Calculated properties

Hg5Zn2Se3Te4 in R3m was studied in Stillinger-Weber (force field), where its cell volume (hexagonal axes, 42 atoms) equals 1248 Å³.
rhombohedral ScGaAl2O6 in R3, no. 146 was studied in SevenNet-l3i5 (machine-learned potential), where its cell volume (hexagonal axes, 30 atoms) equals 295.3 Å³.
monoclinic ordered Ge0.75Si1.25C in Pm, no. 6 was studied in MACE-MPA-0 (machine-learned potential) (remark: doubtful: it relaxed to a cell whose proportions differ from the given one's by over 8%), where its cell volume equals 165.4 Å³ and its number of atoms in the cell equals 12.
orthorhombic Nb3PbC in Cmcm, no. 63 was studied in r²SCAN, where its cell volume equals 341.8 Å³ and its number of atoms in the cell equals 20.
monoclinic RbLiLaBr5 in C2/c, no. 15 was studied in r²SCAN+rVV10, where its cell volume equals 1160 Å³ and its number of atoms in the cell equals 32.
Within r²SCAN, monoclinic Au2HgSiSSe3 in Cm, no. 8 is found to have a cell volume (Z = 2) of 406.2 Å³.
Within RPBE, CaCu5-type LaNi5 is found to have a cell volume (Z = 1) of 87.88 Å³.
cubic Zr12Ag2ZnGa in Fm-3, no. 202 was studied in r²SCAN, where its cell volume (64 atoms) equals 1343 Å³.
LiRhBi in P63/mmc was studied in r²SCAN, where its cell volume equals 108.6 Å³ and its number of atoms in the cell equals 6.
Within r²SCAN, Sr2Pd4AsP3 in P-4m2 is found to have a cell volume of 185.7 Å³ and a number of atoms in the cell of 10.
monoclinic ordered Al1.5In0.5S3 in Cm, no. 8 was studied in MACE-MPA-0 (machine-learned potential), where its cell volume equals 524.6 Å³ and its number of atoms in the cell equals 20.
tetragonal PtNi2In in I-4m2, no. 119 was studied in MS-PBEl, where its cell volume equals 110.8 Å³ and its number of formula units Z equals 2.
Within PET-OMAD-S+D3(BJ) (machine-learned potential), rhombohedral InGaMgO4 in R3m, no. 160 is found to have a cell volume (hexagonal axes, Z = 3) of 241.4 Å³.
Within GGA-PBEsol, HgCd2SSe2 in Cm is found to have a cell volume (12 atoms) of 325.8 Å³.
Within GGA-PBEsol, rhombohedral Mg3Al2Se6 in R3, no. 146 is found to have a cell volume (hexagonal axes, 33 atoms) of 860.4 Å³.
Within r²SCAN+U, orthorhombic NaMnVO4 in Cmcm, no. 63 is found to have a cell volume of 348.6 Å³ and a number of formula units Z of 4.